Calculated properties

Formula, Symmetry, Theory, Remark, Result
RuFe2Al3, P4/mmm, SevenNet-l3i5 (machine-learned potential), -, volume of the unit cell (Z = 1) 73.57 Å³; volume per atom 12.26 Å³
Sb2SSe2, "R3m, #160", r2SCAN+D3(BJ), -, volume of the unit cell (hexagonal axes) 391.3 Å³; number of atoms in the cell 15; volume per atom 26.08 Å³
Ge5Si7, Cm, GFN1-xTB (tight binding), -, volume of the unit cell 550.1 Å³; number of formula units Z 2
Hf2Ni3Cu4, C2/m, r²SCAN, -, volume of the unit cell (Z = 2) 234.2 Å³
CdMn3Se4, "Pmma, #51", HSE, -, volume of the unit cell (16 atoms) 337.1 Å³; volume per atom 21.07 Å³
AcO, "P-3m1, #164", r2SCAN+rVV10, -, volume of the unit cell 105.9 Å³; number of formula units Z 2
AlB2N2As, "P3m1, #156", PET-MAD-S 1.6 (machine-learned potential), -, volume of the unit cell (6 atoms) 59.69 Å³
pyrite-type SnO2, -, GGA-PBEsol, -, volume of the unit cell (12 atoms) 133.6 Å³
Ga3Al3NP5, "Pmm2, #25", GGA-PBE, -, volume of the unit cell 229.7 Å³; number of atoms in the cell 12
TaAlF6, "Fm-3m, #225", GGA-PBEsol, -, volume of the unit cell 722.5 Å³; number of formula units Z 4
Li2SrBr4, "C2/m, #12", r2SCAN+D3(BJ)-ATM, -, volume of the unit cell 420.8 Å³; number of formula units Z 2
La4Mg3Ga, "R-3m, #166", r2SCAN+SOC, -, volume of the unit cell (hexagonal axes) 721.7 Å³; number of formula units Z 3; volume per atom 30.07 Å³
Ni3As5Te, "Pmn21, #31", r²SCAN, -, volume of the unit cell 311.4 Å³; number of formula units Z 2
NiTiSnS3, P21/m, r²SCAN, -, volume of the unit cell 227.9 Å³; number of atoms in the cell 12
Ba3W2O9, "R-3c, #167", r²SCAN, -, volume of the unit cell (hexagonal axes) 1251 Å³; number of formula units Z 6; volume per atom 14.89 Å³
HgZn4S5, I-4, Stillinger-Weber (force field), -, volume of the unit cell 415.6 Å³; number of atoms in the cell 20
Nb2Ir3, "I4/mmm, #139", PET-OMat-S (machine-learned potential), -, volume of the unit cell 163.9 Å³; number of atoms in the cell 10; volume per atom 16.39 Å³
ZrSnS2, "P63/mmc, #194", GGA-PBEsol, -, volume of the unit cell 183.4 Å³; number of formula units Z 2; volume per atom 22.92 Å³
Tl2GeClBr3, "Immm, #71", AM05, -, volume of the unit cell (Z = 2) 461.5 Å³
Nb5Si3, "I4/mcm, #140", r²SCAN, -, volume of the unit cell (32 atoms) 515.5 Å³
Li2LaBiTe4, "P2/m, #10", rMS-RPBEl, -, volume of the unit cell (8 atoms) 249.4 Å³
rutile GeO2, -, MACE-MPA-0 (machine-learned potential), -, volume of the unit cell (Z = 2) 58.37 Å³
TiTa4Mo, "F-43m, #216", HSE, -, volume of the unit cell (24 atoms) 435.9 Å³; volume per atom 18.16 Å³
SrCa3Cd4P6, "Cm, #8", r²SCAN, -, volume of the unit cell 641.9 Å³; number of formula units Z 2
Tl3AsSe3, "R3m, #160", MACE-MPA-0 (machine-learned potential), -, "volume of the unit cell (hexagonal axes, 21 atoms) 666.4 Å³"
Hg, "P63/mmc, #194", GGA-PBE, doubtful: it relaxed to a cell whose proportions differ from the given one's by over 8%, volume of the unit cell (2 atoms) 63.06 Å³
TiNbRu2, "P4/mmm, #123", LDA, -, volume of the unit cell 58.19 Å³; number of atoms in the cell 4; volume per atom 14.55 Å³
RuSeTe, "P21/c, #14", r²SCAN, -, volume of the unit cell (Z = 4) 248.8 Å³
SnPbO2, "Cm, #8", rev-vdW-DF2, -, volume of the unit cell 297.8 Å³; number of atoms in the cell 16
HfZr2CrC4, C2/m, GGA-PBEsol, -, volume of the unit cell 184.2 Å³; number of atoms in the cell 16
Pb2Fe5O9, C2/m, r2SCAN+U, -, volume of the unit cell (32 atoms) 461.4 Å³
CsScTe2, "R-3m, #166", r2SCAN+rVV10, -, volume of the unit cell (hexagonal axes) 425.3 Å³; number of formula units Z 3; volume per atom 35.44 Å³